When HfSn4Se9Te in P3m1 (on the lattice of HfPt4Se9Te) is calculated with BEEF-vdW, the DOS within ~0.4 eV of E$_F$ is 0.121 states/eV per atom.

When GeOF$_2$ in Pnna is calculated with r2SCAN+rVV10, the electron effective mass m$_n$* (density of states) is 0.62 m_e, the electron effective density of states (Nc) at 300 K is 1.2e+19 cm⁻³, the gap to the next-higher conduction band is 0.61 eV, the m$_h$* is 9.7 m_e, the valence-band density-of-states effective mass is 18 m_e and the valence band effective density of states N$_v$ at 300 K is 1.9e+21 cm⁻³.

We ran r²SCAN on Hf$_2$Cr$_4$Zn$_3$C$_3$ in C2/c and found that its abs(m$_{spin}$) on Cr (SOC) is 1.49 μB.

When MgZr(BO$_3$)$_2$ in R-3 (T/K = 300) is calculated with r²SCAN, the κ$_L$ along a is 9.9 W m-1 K-1, the κ$_L$,b is 9.9 W m-1 K-1 and the phonon thermal conductivity parallel to c is 7.8 W m-1 K-1.

We ran r²SCAN on SrScZn$_2$ in P4/mmm and found that its ΔH$_f$ is -0.2 eV/atom.

We ran r²SCAN on ZnV$_2$Te$_2$O$_{10}$ in P-1 and found that its vibrational contribution to the free energy at 50 K is 70 meV per atom, its vibrational contribution to the free energy at 100 K is 68 meV per atom, its vibrational contribution to the free energy at 200 K is 59 meV per atom, its vibrational contribution to the free energy at 298 K is 42 meV per atom, its vibrational contribution to the free energy at 600 K is -44 meV per atom and its vibrational contribution to the free energy at 1000 K is -212 meV per atom.

We ran r²SCAN on Cu$_2$InAlSe$_2$S$_2$ in C2 and found that its elastic tensor component C$_{46}$ is -0.8 GPa.

We ran r²SCAN on NbRuIrZn in F-43m and found that its shear modulus G is 114 GPa, its tensile modulus is 298 GPa, its transverse contraction ratio is 0.30, its D$_{calc}$ is 12.8 g/cc, its hydrostatic bulk modulus is 253 GPa and its A^U is 0.19.